Simulation summary

Within PBEsol, Y₄N₂STe₂ (C2/m) is found to have a conventional cell volume (18 atoms) of 419.5 Å³ and a volume per atom of 23.30 Å³.
Within r2SCAN, Ti₃FeCo₄B₂ (P4/mbm) is found to have a cell volume of 215.2 Å³ and a number of formula units Z of 2.
Within r2SCAN, YTe (P6₃/mmc) is found to have a volume of the conventional unit cell (Z = 2) of 118.9 Å³.
RbMgNbO₄ (Pna2₁) was studied in r2SCAN, where its cell volume equals 521.6 Å³, its number of formula units Z equals 4 and its volume per atom equals 18.63 Å³.
Within SCAN, Hf2Zr3MoN6 (P-62m) is found to have a cell volume V of 137.2 Å³ and a number of atoms in the cell of 12.
Within MACE-MPA-0 (machine-learned potential), Ag₁₂Al₅Ga (P-62m) is found to have a volume of the unit cell (18 atoms) of 304.7 Å³.
SnGe₄ (R3m) was studied in GFN1-xTB (tight binding), where its volume of the unit cell (hexagonal axes) equals 775.5 Å³ and its number of formula units Z equals 6.
Within PBE, Li₂MgGe (Fm-3m) is found to have a unit-cell volume (Z = 4) of 256.6 Å³.